Simulation summary

Within r2SCAN+rVV10, trigonal NbMo2Te2Se4 in P3m1, trigonal is found to have an enthalpy of formation of -0.61 eV/atom. LaY2In3Te6 in C2/m was studied in r2SCAN+rVV10, where its enthalpy of formation equals -1.17 eV/atom. Within DFT-r2SCAN, monoclinic Li2B2Se5 in C2/c, monoclinic is found to have an enthalpy of formation of -0.61 eV/atom. orthorhombic Cs6TeBr4 in Cmcm, orthorhombic was studied in r2SCAN+rVV10, where its enthalpy of formation equals -1.78 eV/atom. Within r2SCAN+rVV10, monoclinic Cs6Au3I2Br in C2/m, monoclinic is found to have an enthalpy of formation of -1.02 eV/atom. Within DFT-PBEsol, monoclinic MgCd2Sc6In3 in C2/m, monoclinic is found to have an enthalpy of formation of -0.39 eV/atom. Within PET-OMat-S (machine-learned potential), monoclinic Al3InN2PAs in Cm, monoclinic is found to have an enthalpy of formation of -0.35 eV/atom. tetragonal MgZr2Au2 in P4/mbm, tetragonal was studied in DFT-r2SCAN, where its enthalpy of formation equals -0.53 eV/atom. Within r2SCAN+rVV10, tetragonal NaCuTe2Se4 in I-42m, tetragonal is found to have an enthalpy of formation of -0.25 eV/atom. Ba2Ni9B6 in R-3c was studied in DFT-r2SCAN, where its enthalpy of formation equals -0.32 eV/atom. orthorhombic Sc2AlN3 in Cmcm, orthorhombic was studied in DFT-HSE06, where its enthalpy of formation equals -1.73 eV/atom. wurtzite BeO was studied in r2SCAN+rVV10, where its enthalpy of formation equals -3.02 eV/atom. In the lab, BeO (P63mc) shows a formation enthalpy of -609.4 kJ/mol, or -3.158 eV/atom (bromellite, 298.15 K). MgAgLa4HgSn in Pmmm was studied in PET-OMAD-S (machine-learned potential) (remark: doubtful: it relaxed to a cell whose proportions differ from the given one's by over 8%), where its enthalpy of formation equals -0.54 eV/atom. Within r2SCAN+rVV10, orthorhombic Na2HgSI2 in Cmcm, orthorhombic is found to have an enthalpy of formation of -1.04 eV/atom. orthorhombic Ca3Ni2Sn3 in Cmcm, orthorhombic was studied in DFT-r2SCAN, where its enthalpy of formation equals -0.56 eV/atom. Within OFR2, tetragonal Rb2TeAt6 in I4/m, tetragonal (remark: doubtful: it includes the strain energy of another functional's geometry) is found to have an enthalpy of formation of -0.90 eV/atom. Hf2NbN2 in R-3m was studied in r2SCAN+rVV10, where its enthalpy of formation equals -1.37 eV/atom. Within DFT-r2SCAN, Au12Ge in Im-3 is found to have an enthalpy of formation of 0.08 eV/atom. Within DFT (LDA), trigonal ordered SnS0.5Te1.5 in P-3m1, trigonal (remark: doubtful: it includes the strain energy of another functional's geometry) is found to have an enthalpy of formation of -0.16 eV/atom. Within DFT-PBEsol, orthorhombic Ni5Al in Cmmm, orthorhombic is found to have an enthalpy of formation of -0.29 eV/atom. Within DFT (LDA), tetragonal RuSn2 in I4/mcm, tetragonal (remark: doubtful: it includes the strain energy of another functional's geometry) is found to have an enthalpy of formation of -0.16 eV/atom. tetragonal ordered Mg0.2Zn0.8Te in I-4, tetragonal was studied in PET-OMAD-S (machine-learned potential), where its enthalpy of formation equals -0.48 eV/atom. Within DFT (LDA), trigonal RhPt2Sn2 in P-3m1, trigonal is found to have an enthalpy of formation of -0.24 eV/atom. orthorhombic Ti3TaCo4Al4 in Pmm2, orthorhombic was studied in OFR2 (remark: doubtful: it includes the strain energy of another functional's geometry), where its enthalpy of formation equals -0.27 eV/atom.